{"formula": "trigonal Pb₃Zn₁₇S₁₇", "sg": "P3m1, #156", "case": "wavelength: 555, thickness: 200", "xc": "GGA-PBEsol", "CIELAB yellow-blue coordinate b*": -3, "C* (CIE L*C*h)": 3, "integrated solar absorptance A_sol of an optically flat surface [%]": 72, "T_vis (daylight, 200 nm thick film) [%]": 2, "width of the energy window where the principal components of Re ε differ in sign [eV]": 0.25, "reflectivity difference ΔR between polarisations at λ = 555 nm [points]": 18}
{"formula": "monoclinic MgZr₂S₄", "sg": "P2/m, #10", "case": "wavelength: 633, thickness: 10", "xc": "GGA-PBEsol", "CIELAB yellow-blue coordinate b*": 6, "C* (CIE L*C*h)": 20, "integrated solar absorptance A_sol of an optically flat surface [%]": 60, "T_vis (daylight, 10 nm thick film) [%]": 52, "width of the energy window where the principal components of Re ε differ in sign [eV]": 0.64, "reflectivity difference ΔR between polarisations at λ = 633 nm [points]": 8}
{"formula": "tetragonal CaNi₂As₂", "sg": "I4/mmm, #139", "case": "wavelength: 520, thickness: 10", "xc": "r²SCAN", "CIELAB yellow-blue coordinate b*": 13, "C* (CIE L*C*h)": 15, "integrated solar absorptance A_sol of an optically flat surface [%]": 46, "luminous transmittance T_lum at a film thickness of 10 nm [%]": 33, "width of the energy window where the principal components of Re ε differ in sign [eV]": 0.00}
{"formula": "triclinic AuSb₈", "sg": "P-1, #2", "case": "wavelength: 633, thickness: 10", "xc": "r²SCAN", "CIELAB yellow-blue coordinate b*": -2, "C* (CIE L*C*h)": 2, "integrated solar absorptance A_sol of an optically flat surface [%]": 30, "T_vis (daylight, 10 nm thick film) [%]": 12, "width of the energy window where the principal components of Re ε differ in sign [eV]": 0.18, "reflectivity difference ΔR between polarisations at λ = 633 nm [points]": 22}
{"formula": "YNiSi", "sg": "P-6m2", "case": "wavelength: 633, thickness: 10", "xc": "GGA-PBEsol", "CIELAB yellow-blue coordinate b*": 20, "C* (CIE L*C*h)": 21, "integrated solar absorptance A_sol of an optically flat surface [%]": 40, "T_vis (daylight, 10 nm thick film) [%]": 41, "width of the energy window where the principal components of Re ε differ in sign [eV]": 0.00, "reflectivity difference ΔR between polarisations at λ = 633 nm [points]": 3}
{"formula": "cubic MgPdSn", "sg": "F-43m, #216", "case": "wavelength: 633, thickness: 10", "xc": "GGA-PBEsol", "CIELAB yellow-blue coordinate b*": 57, "C* (CIE L*C*h)": 57, "integrated solar absorptance A_sol of an optically flat surface [%]": 23, "luminous transmittance T_lum at a film thickness of 10 nm [%]": 72, "width of the energy window where the principal components of Re ε differ in sign [eV]": 0.00}
{"formula": "orthorhombic Ni₅Te₄", "sg": "Pmm2, #25", "case": "wavelength: 633, thickness: 10", "xc": "r²SCAN", "CIELAB yellow-blue coordinate b*": 12, "C* (CIE L*C*h)": 12, "integrated solar absorptance A_sol of an optically flat surface [%]": 44, "T_vis (daylight, 10 nm thick film) [%]": 40, "width of the energy window where the principal components of Re ε differ in sign [eV]": 0.00, "reflectivity difference ΔR between polarisations at λ = 633 nm [points]": 12}
{"formula": "Na20Sr6P3", "sg": "P-3", "case": "wavelength: 633, thickness: 10", "xc": "GGA-PBEsol", "CIELAB yellow-blue coordinate b*": 9, "C* (CIE L*C*h)": 11, "integrated solar absorptance A_sol of an optically flat surface [%]": 26, "T_vis (daylight, 10 nm thick film) [%]": 76, "width of the energy window where the principal components of Re ε differ in sign [eV]": 0.15, "reflectivity difference ΔR between polarisations at λ = 633 nm [points]": 18}
{"formula": "orthorhombic BaPb₂AuO₆", "sg": "Cmmm, #65", "case": "wavelength: 633, thickness: 200", "xc": "GGA-PBEsol", "CIELAB yellow-blue coordinate b*": 0.00, "C* (CIE L*C*h)": 1, "integrated solar absorptance A_sol of an optically flat surface [%]": 74, "T_vis (daylight, 200 nm thick film) [%]": 2, "width of the energy window where the principal components of Re ε differ in sign [eV]": 0.54, "reflectivity difference ΔR between polarisations at λ = 633 nm [points]": 17}